{"formula": "HgAg2GeTe3Se (110)", "sg": "Cm", "case": "outermost layer half a layer of Hg, subsurface Te", "xc": "r2SCAN+rVV10", "average surface energy [J/m²]": 0.36, "directionally averaged mean tensile surface stress f [N/m]": 0.0}
{"formula": "Ru2Ge", "sg": "Immm", "xc": "DFT (LDA)", "calculated energy gap [eV]": 0.00}
{"formula": "Ga2Co", "sg": "Fddd", "xc": "DFT (r2SCAN)", "single-crystal elastic constant C44 [GPa]": 33.2, "single-crystal elastic constant C55 [GPa]": 33.4, "single-crystal elastic constant C66 [GPa]": 42.8}
{"formula": "Pr2(C2O4)(HPO3)2·4H2O", "sg": "P-1", "xc": "DFT (r2SCAN)", "Pr 5d orbital occupancy per atom": 1.1, "band center ε_5d − E_VBM of occupied Pr states [eV]": -3.27, "H 1s orbital occupancy per atom": 0.5, "band center ε_1s − E_VBM of occupied H states [eV]": -5.36, "C 2p orbital occupancy per atom": 1.8, "band center ε_2p − E_VBM of occupied C states [eV]": -6.03}
{"formula": "SnZnMg14", "sg": "P-6m2", "xc": "DFT (r2SCAN)", "calculated band gap with SOC [eV]": 0.00}
{"formula": "Pd2ZrCa", "sg": "P4/mmm", "xc": "vdW-DF-cx", "remark": "doubtful", "DOS within ~0.2 eV of EF [states/eV per atom]": 0.650, "average Fermi velocity [10⁵ m/s]": 4.277}
{"formula": "InAgS2", "sg": "R-3m", "xc": "DFT (r2SCAN)", "dν/dP of the highest-wavenumber mode [cm-1/GPa]": 4.5, "mode Grüneisen parameter γ of the highest optical phonon": 1.21, "lowest Grüneisen parameter among modes from 50 cm-1 upward": 1.21, "K0 [GPa]": 76, "experiment": "InAgS2 (chalcopyrite, I-42d): bulk modulus = 54.1 GPa"}
{"formula": "RhCoAl2", "sg": "P4/mmm", "case": "P4/mmm order with 33% unlike pairs", "xc": "DFT (r2SCAN)", "magnetization M [μB/atom]": 0.08}
{"formula": "ZnMn2O4", "sg": "Fddd", "xc": "r2SCAN+U", "magnetization M [μB/atom]": 0.00}
{"formula": "TlCdSbTe", "sg": "R3m", "xc": "SCAN", "calculated energy gap [eV]": 0.00}
{"formula": "Na2Te", "sg": "P4/nmm", "xc": "DFT (r2SCAN)", "E_form [eV per atom]": -1.08, "experiment": "Na2Te (Fm-3m): formation enthalpy = -343.2 kJ/mol, or -1.186 eV/atom"}
{"formula": "hexagonal FeSn(0001) deposited on hexagonal Ru(0001)", "xc": "r2SCAN+rVV10", "work of separation [J/m²]": 4.81, "closest atomic contact across the interface [angstrom]": 2.64, "work function of FeSn minus that of Ru [eV]": -0.363}
{"formula": "LaIn3O6", "sg": "P-3m1", "xc": "DFT (r2SCAN)", "E_form [eV per atom]": -2.15}
{"formula": "AuSr2Ba8", "sg": "C2/m", "xc": "DFT (r2SCAN)", "energy above the hull (EAH) [meV/atom]": 0.0, "energy of cohesion [eV per atom]": 2.30, "mass density [g cm⁻³]": 3.67, "ΔEf with SOC [eV per atom]": -0.179}
{"formula": "NbCuSe2", "sg": "P21/m", "xc": "DFT (r2SCAN)", "CIELAB lightness L*": 66, "a*": 0.00, "CIELAB yellow-blue coordinate b*": -6, "metric chroma C*ab": 6}
{"formula": "PtNa2F6", "sg": "P321", "case": "holes", "xc": "HSE06 + spin-orbit coupling", "remark": "The holes are so heavy that they may hop rather than move in bands, which the calculation assumes", "maximum PF/τ at 600 K [×10¹⁰ W/(m K² s)]": 0.076}
{"formula": "Rh6LaSiAs3", "sg": "P-6m2", "xc": "DFT (r2SCAN)", "compression modulus [GPa]": 195}
{"formula": "GaAgBaF6", "sg": "P312", "xc": "DFT (r2SCAN)", "conduction-band effective mass [m_0]": 0.59}
{"formula": "3C-SiC", "sg": "F-43m", "case": "B_C–N_C pair", "xc": "DFT (r2SCAN)", "complex binding energy for (B_C-N_C)^+1 formed from B_C^0 + N_C^+1 (isolated defects minus complex) [eV]": 0.14, "complex binding energy for (B_C-N_C)^0 formed from B_C^-1 + N_C^+1 (isolated defects minus complex) [eV]": 0.50}
{"formula": "Hf2MnRb2Se6", "sg": "C2/m", "xc": "r2SCAN+rVV10", "mh* (∥ b) [m_0]": 1.6, "mh* along a [m_0]": 2.1, "effective mass of holes along c* [m_0]": 26}
{"formula": "AuCoTe4", "sg": "P2/m", "xc": "r2SCAN+rVV10", "single-crystal elastic constant C11 [GPa]": 62.9, "single-crystal elastic constant C12 [GPa]": 25.4, "single-crystal elastic constant C13 [GPa]": 11.6, "single-crystal elastic constant C22 [GPa]": 137, "single-crystal elastic constant C23 [GPa]": 28.9, "single-crystal elastic constant C33 [GPa]": 68.8}
{"formula": "Th7Rh3", "sg": "P63mc", "xc": "PBE0", "magnetization M [μB/atom]": 0.00}
{"formula": "Cr4Bi3YO12", "sg": "Pm", "xc": "r2SCAN+U", "G [GPa]": 91.9, "Young modulus [GPa]": 238, "Poisson ratio": 0.30, "mass density [g cm⁻³]": 8.06, "bulk modulus of elasticity [GPa]": 194, "universal elastic anisotropy index": 0.14}
{"formula": "NiC4O4·4H2O", "sg": "C2/c", "xc": "r2SCAN+U+rVV10", "calculated energy gap [eV]": 2.76}
{"formula": "SnZn2GeP4", "sg": "I-4", "case": "at a temperature of 600 K", "xc": "DFT (r2SCAN)", "phononic part of the thermal conductivity [W/(m K)]": 14, "isotopically pure κph [W/(m K)]": 15, "polycrystalline lattice thermal conductivity (100 nm grain size) [W/(m K)]": 6.0, "thermal diffusivity of the lattice [mm²/s]": 7.6, "volumetric heat capacity at constant volume [MJ/(m³ K)]": 1.89, "heat-capacity-weighted anharmonic phonon linewidth as a percentage of frequency": 1.5}
{"formula": "TaS2/monolayer PdSe2 contact", "xc": "r2SCAN+rVV10", "rigid work of separation [J/m²]": 0.316, "monolayer–substrate separation [angstrom]": 3.015, "work function Φ of the contact [eV]": 6.125, "VL shift on addition of the two-dimensional layer [eV]": -0.583}
{"formula": "Li3NiOF3", "sg": "P4/mmm", "xc": "r2SCAN+U", "O quadrupolar coupling constant CQ (absolute value) [MHz]": 4.06, "highest-frequency O NQR line [MHz]": 1.22}
{"formula": "GaRu8Fe4Si3", "sg": "R-3m", "xc": "DFT (r2SCAN)", "remark": "metallic, and in good metals electrons carry most of the heat", "B/G ratio": 1.96, "longitudinal sound velocity [km s⁻¹]": 6.74, "transverse acoustic velocity [km s⁻¹]": 3.72, "vm [km s⁻¹]": 4.14, "ΘD [K]": 527, "minimum lattice thermal conductivity [W/(m K)]": 1.4}
{"formula": "CdSe", "sg": "Pmmn", "xc": "r2SCAN + spin-orbit coupling", "SOC-induced valence-band spin splitting [meV]": 0.00, "spin-splitting parameter α of the valence band [eV Å]": 0.00, "spin-orbit-induced spin splitting in the conduction band [meV]": 0.00, "k-linear conduction-band spin-splitting coefficient [eV Å]": 0.00}
{"formula": "Al3DyCl12", "sg": "P3112", "xc": "r2SCAN and r2SCAN+rVV10", "low-frequency dielectric constant": 4.0}
{"formula": "monolayer ZrS3 on NiSi2(111)", "xc": "r2SCAN+rVV10", "rigid work of separation [J/m²]": 0.360, "monolayer–substrate separation [angstrom]": 3.06, "work function Φ of the contact [eV]": 4.646, "VL shift on addition of the two-dimensional layer [eV]": 0.115}
{"formula": "Fe3Al", "sg": "Fm-3m", "xc": "DFT (r2SCAN)", "volume-specific absorption cross-section σ_abs/V of a small sphere in H₂O (400–700 nm) [μm²/μm³]": 17, "volume-specific absorption cross-section σ_abs/V of a small sphere in H₂O (700–1350 nm) [μm²/μm³]": 6.6}